According to PBEsol, Nd<sub>4</sub>AsTe<sub>3</sub> (space group No. 65) (wavelength: 800, thickness: 10) has a lowest principal plasma energy of 3.23 eV, a middle principal plasma frequency normalised by the highest of 0.94, a R at 800 nm of 38 %, a quasi-static Q<sub>LSPR</sub> (−ε<sub>1</sub>/ε<sub>2</sub>) at 800 nm of 0.18, a lightness L* of 57 and an a* value of -2.

At the r2SCAN level, rutile-type osmium dioxide shows a lowest principal plasma energy of 3.07 eV, a middle principal plasma frequency normalised by the highest of 1, an integrated solar absorptance A<sub>sol</sub> of an optically flat surface of 43 % and a visible light transmission (VLT) at 20 nm film thickness of 50 %.

According to r2SCAN, K7WMo7O24 (space group R3m) has a lowest principal plasma energy of 4.81 eV, a middle principal plasma frequency normalised by the highest of 1, an integrated solar absorptance A<sub>sol</sub> of an optically flat surface of 40 %, a visible light transmission (VLT) at 10 nm film thickness of 96 %, a quasi-static Q<sub>LSPR</sub> (−ε<sub>1</sub>/ε<sub>2</sub>) at 633 nm of 2.14 and a R at 633 nm of 64 %.

According to PBEsol, fluorite-type thulium dihydride (wavelength: 555, thickness: 200) has a lowest principal plasma energy of 4.98 eV, a middle principal plasma frequency normalised by the highest of 1, a spectral width of the transparent region above the lowest plasmon frequency of 0.50 eV, a R at 555 nm of 24 %, a quasi-static Q<sub>LSPR</sub> (−ε<sub>1</sub>/ε<sub>2</sub>) at 555 nm of 0.00 and a lightness L* of 54.

At the r2SCAN level, layered perovskite Sr<sub>2</sub>VO<sub>4</sub> shows a lowest principal plasma energy of 0.38 eV, a middle principal plasma frequency normalised by the highest of 1, an integrated solar absorptance A<sub>sol</sub> of an optically flat surface of 77 %, a visible light transmission (VLT) at 10 nm film thickness of 88 %, a quasi-static Q<sub>LSPR</sub> (−ε<sub>1</sub>/ε<sub>2</sub>) at 633 nm of 0.00 and a R at 633 nm of 13 %.

According to r²SCAN+rVV10, In<sub>3</sub>O<sub>4</sub> (indium oxide) (space group No. 227) has a lowest principal plasma energy of 3.10 eV, a middle principal plasma frequency normalised by the highest of 1, an integrated solar absorptance A<sub>sol</sub> of an optically flat surface of 66 %, a visible light transmission (VLT) at 200 nm film thickness of 14 %, a quasi-static Q<sub>LSPR</sub> (−ε<sub>1</sub>/ε<sub>2</sub>) at 555 nm of 0.00 and a R at 555 nm of 7 %.

At the r²SCAN+rVV10 level, Ca<sub>2</sub>Y<sub>3</sub>Te<sub>4</sub>Cl<sub>2</sub> (space group No. 164) shows a lowest principal plasma energy of 0.24 eV, a middle principal plasma frequency normalised by the highest of 1, an integrated solar absorptance A<sub>sol</sub> of an optically flat surface of 54 %, a visible light transmission (VLT) at 200 nm film thickness of 14 %, a quasi-static Q<sub>LSPR</sub> (−ε<sub>1</sub>/ε<sub>2</sub>) at 555 nm of 0.00 and a R at 555 nm of 6 %.

According to r2SCAN, the Cs-Pt-In compound Cs<sub>3</sub>Pt<sub>3</sub>In<sub>5</sub> (space group No. 187) has a lowest principal plasma energy of 0.51 eV, a middle principal plasma frequency normalised by the highest of 1, an integrated solar absorptance A<sub>sol</sub> of an optically flat surface of 57 %, a visible light transmission (VLT) at 10 nm film thickness of 44 %, a quasi-static Q<sub>LSPR</sub> (−ε<sub>1</sub>/ε<sub>2</sub>) at 633 nm of 0.00 and a R at 633 nm of 44 %.

At the r2SCAN level, La4TiNb4O15 (space group R-3c) (wavelength: 633, thickness: 10) shows a lowest principal plasma energy of 1.93 eV, a middle principal plasma frequency normalised by the highest of 1, a R at 633 nm of 25 %, a quasi-static Q<sub>LSPR</sub> (−ε<sub>1</sub>/ε<sub>2</sub>) at 633 nm of 0.07, a lightness L* of 46 and an a* value of 16.